DFT results

## Cu₁₁Mg₄O₁₅ (space group Pm, monoclinic)
r2SCAN results
hull distance: 51 meV per atom
cohesive energy: 4.38 eV atom⁻¹
volumetric mass density: 5.74 g cm⁻³

## CaIr₂Ge₂ (space group I4/mmm, tetragonal)
r2SCAN results
sum of the elastic compliance constants s11 and s12 at 0 K: 3.46 1/TPa
elastic compliance constant s13 at T = 0 K: -1.31 1/TPa
elastic compliance constant s33 at T = 0 K: 6.22 1/TPa

## BaMg₃O₄ (space group Pm3̄m, cubic)
r2SCAN results
remark: doubtful
directionally averaged hole effective mass (harmonic mean): 0.635 mₑ

## AlTiBO₅ (space group Pnnm, orthorhombic), without spin polarization
r2SCAN+U results
formation enthalpy: -3.05 eV atom⁻¹

## K₂NaIBr₂ (space group Immm, orthorhombic)
HSE06 results
volumetric mass density: 2.979 g cm⁻³
mean distance to the closest neighbouring atom: 3.234 angstrom
lattice parameter along the a axis: 4.666 angstrom
unit-cell edge length b: 6.583 angstrom
lattice parameter c: 14.08 angstrom
average distance d_avg from I to the 6 nearest atoms: 3.398 angstrom

## BaLa₂O₂ (space group I4/mmm, tetragonal)
r2SCAN+rVV10 results
V/N: 33.4 Å^3/atom

## AcH₃F₆ (space group R3m, rhombohedral)
r2SCAN results
dNN(H–F): 1.03 angstrom
dNN(Ac–F): 2.51 angstrom

## Pb3CdSSe3 (space group Imm2), +1% biaxial strain in the (001) plane, other dimensions held
rVV10 results
calculated electronic band gap: 0.82 eV

## Ba₈AgO₂ (space group C2/c, monoclinic)
r2SCAN+rVV10 results
g(EF): 0.79 per eV per atom

## melt-quenched amorphous Si₂₁.₇Ga₁₃.₉O₆₄.₃
r2SCAN+rVV10 results
remark: a learned potential made the glass; the cells have voids; this method failed its lab check; its conductivities tend to be low
Allen–Feldman thermal conductivity κAF at 300 K: 0.650 W/mK
Dth at 300 K: 0.355 mm²/s

## Co2Pd (space group I4/mmm)
r2SCAN results
C11: 363 GPa
C12: 90.3 GPa
C13: 147 GPa
C33: 226 GPa
C44: 120 GPa
C66: 53.7 GPa

## Ca₃Pt₂Ag (space group Cmmm, orthorhombic)
r2SCAN results
g(EF): 0.28 per eV per atom